Calculations on MoSi2-type PdZr2 with EAM (force field) yield a volume of the conventional unit cell (Z = 2) of 126.0 Å³. Calculations on CoCeSi2 (space group Cmcm, No. 63) with r2SCAN yield a volume of the conventional unit cell of 265.6 Å³ and a number of formula units Z of 4. Calculations on B2 lanthanum antimonide with r2SCAN yield a volume of the conventional unit cell (Z = 1) of 62.67 Å³. Calculations on HgRbCsTe (space group P-43m, No. 215) with PET-OMAD-S (machine-learned potential) yield a volume of the conventional unit cell (16 atoms) of 643.2 Å³. With r2SCAN, we obtain for RuLuAsO (space group P4/nmm, No. 129) a volume of the conventional unit cell of 125.6 Å³ and a number of formula units Z of 2. Calculations on ZnAl2Se4 (zinc aluminum selenide) (space group P-42m, No. 111) with r2SCAN yield a volume of the conventional unit cell of 167.5 Å³ and a number of formula units Z of 1. Calculations on tetragonal strontium titanium oxide with r2SCAN+U yield a volume of the conventional unit cell (Z = 4) of 239.0 Å³. Calculations on AlIn3N3P (space group P3m1, No. 156) with HSE06 yield a volume of the conventional unit cell of 131.8 Å³, a number of formula units Z of 1 and a volume per atom of 16.48 Å³.